Computed values

We ran PET-OMat-S (machine-learned potential) on the hafnium chromium nitride Hf$_{2}$CrN (P$\bar{3}$m1) and found that its cell volume (8 atoms) is 123.6 Å³. When AgInGeTe$_{2}$S$_{2}$ (C2) is calculated with PBEsol+D3, the cell volume (14 atoms) is 379.8 Å³ and the volume per atom is 27.13 Å³. When chalcopyrite BeSiN$_{2}$ is calculated with LDA, the cell volume is 130.3 Å³ and the number of formula units Z is 4. We ran r2SCAN+rVV10 on the tantalum palladium selenide Ta$_{2}$PdSe$_{6}$ (C2/m) and found that its cell volume (Z = 2) is 401.6 Å³. When β-GaN is calculated with PET-MAD-S 1.6 (machine-learned potential), the cell volume (8 atoms) is 90.96 Å³. We ran r2SCAN on the platinum selenide Pt$_{3}$Se (Cmcm) and found that its cell volume is 272.6 Å³ and its number of atoms in the cell is 16. We ran PBE on β-AgBiSe$_{2}$ and found that its cell volume (hexagonal axes) is 303.1 Å³ and its number of atoms in the cell is 12. When Ag$_{2}$LiSbTe$_{4}$ (I$\bar{4}$2m) is calculated with WC, the cell volume is 518.1 Å³ and the number of formula units Z is 2. When CdCr$_{2}$GeO$_{6}$ (R3) is calculated with HSE06, the cell volume (hexagonal axes) is 310.2 Å³, the number of atoms in the cell is 30 and the volume per atom is 10.34 Å³. When BaGe$_{2}$O$_{5}$ (Cmce) is calculated with r2SCAN, the cell volume (Z = 8) is 786.6 Å³. We ran r2SCAN on the barium magnesium antimonide BaMg$_{5}$Sb$_{4}$ (P$\bar{3}$m1) and found that its cell volume (10 atoms) is 293.2 Å³. When Cs$_{4}$Sb$_{2}$O$_{5}$ (Cm) is calculated with r2SCAN, the cell volume (Z = 2) is 601.7 Å³.